Calculated properties

Q: What does optB86b-vdW give for β-O3S (P21/c)?
A: The cell volume is 213.0 Å³ and the number of formula units Z is 4.

Q: What does DFT (PBEsol) give for MgGaAlO4 (Imma)?
A: The conventional cell volume (Z = 4) is 279.5 Å³.

Q: What does DFT (PBE) give for HgSe4SiZn (I-4)?
A: The unit cell volume (14 atoms) is 376.8 Å³.

Task: estimate the hybrid DFT (HSE06) result for BeHgMgS3 (Imm2).
Answer: conventional cell volume 246.5 Å³ and number of formula units Z 2

Q: What does DFT (r2SCAN) give for N9Ta6U2 (C2/m)?
A: The cell volume V is 401.5 Å³, the number of formula units Z is 2 and the volume per atom is 11.81 Å³.

Q: What does DFT (r2SCAN) give for La2MnSn (R3m) (remark: not the ground state)?
A: The unit cell volume (hexagonal axes) is 351.0 Å³ and the number of atoms in the cell is 12.

Task: estimate the HISS+SOC result for Mo2Nb (Cmcm).
Answer: conventional cell volume (Z = 4) 192.9 Å³

Task: estimate the DFT (r2SCAN) result for Au11C30PdZr33 (P-3).
Answer: volume of the conventional unit cell 1066 Å³, number of atoms in the cell 75 and volume per atom 14.21 Å³

Task: estimate the DFT (LDA) result for Hg4S3Te (P-43m).
Answer: cell volume 215.2 Å³ and number of formula units Z 1

Task: estimate the TM result for HfMg2OS3 (Cm).
Answer: unit cell volume 281.1 Å³ and number of formula units Z 2

Q: What does DFT (r2SCAN) give for C2Hf (P6/mmm)?
A: The unit cell volume is 29.03 Å³ and the number of atoms in the cell is 3.

Q: What does rev-vdW-DF2 give for Mo4Se7Te (Cm)?
A: The cell volume V is 507.0 Å³, the number of atoms in the cell is 24 and the volume per atom is 21.13 Å³.

Task: estimate the DFT (r2SCAN) result for GeSi7Zr8 (Cm).
Answer: unit-cell volume 569.6 Å³, number of formula units Z 2 and volume per atom 17.80 Å³

Q: What does DFT (r2SCAN) give for GaMoO4 (I41/a)?
A: The cell volume V is 233.3 Å³ and the number of atoms in the cell is 24.

Q: What does PET-OMat-S (machine-learned potential) give for SnSi9 (I-4)?
A: The unit cell volume (20 atoms) is 432.6 Å³.

Q: What does DFT (r2SCAN) give for Li2SrAsP (I4mm)?
A: The volume of the unit cell is 194.6 Å³ and the number of atoms in the cell is 10.

Task: estimate the DFT (r2SCAN) result for O16PbSn3Zn8 (P2).
Answer: unit cell volume (28 atoms) 328.2 Å³

Task: estimate the DFT (r2SCAN) result for B6LuMgSc (P-6m2).
Answer: cell volume 92.54 Å³ and number of formula units Z 1

Task: estimate the DFT (r2SCAN) result for Ga2La2SrZn2 (R-3m).
Answer: cell volume V (hexagonal axes) 522.5 Å³, number of formula units Z 3 and volume per atom 24.88 Å³

Q: What does SG4 give for LiOPSr2 (P4/mmm)?
A: The cell volume V (5 atoms) is 99.85 Å³.

Q: What does DFT (r2SCAN) give for BaO4W (I41/amd)?
A: The cell volume is 464.0 Å³ and the number of formula units Z is 4.

Task: estimate the PET-MAD-S 1.6 (machine-learned potential) result for IrPtW2 (P4/mmm).
Answer: cell volume V (Z = 1) 60.40 Å³

Task: estimate the DFT (r2SCAN) result for Al3As4B (P-43m).
Answer: unit cell volume 163.8 Å³ and number of formula units Z 1

Q: What does hybrid DFT (HSE06) give for AsGa4In3P6 (R3m)?
A: The volume of the unit cell (hexagonal axes, 42 atoms) is 966.0 Å³.

Task: estimate the WC result for Ba4S7Se (P1).
Answer: unit-cell volume 348.5 Å³ and number of formula units Z 1

Task: estimate the DFT (r2SCAN) result for Ir9Nb2Rh (P4/mmm).
Answer: unit cell volume (12 atoms) 175.2 Å³ and volume per atom 14.60 Å³

Q: What does revPBE give for zinc-blende FeN (F-43m) (remark: doubtful)?
A: The volume of the unit cell is 77.23 Å³, the number of atoms in the cell is 8 and the volume per atom is 9.654 Å³.

Task: estimate the DFT (r2SCAN) result for Al3NbPd2 (P4/mmm).
Answer: conventional cell volume (6 atoms) 90.06 Å³ and volume per atom 15.01 Å³

Q: What does DFT (PBEsol) give for MgHgAs2O7 (C2)?
A: The unit-cell volume (Z = 4) is 564.9 Å³ and the volume per atom is 12.84 Å³.

Task: estimate the DFT (PBEsol) result for Cu7Zn (Fm-3m).
Answer: conventional cell volume (Z = 4) 373.0 Å³

Task: estimate the r2SCAN+D4 result for AlBrI2 (C2/m).
Answer: conventional cell volume (16 atoms) 664.2 Å³

Task: estimate the DFT (r2SCAN) result for Mg5Zr (P-62m).
Answer: volume of the conventional unit cell 134.7 Å³, number of formula units Z 1 and volume per atom 22.45 Å³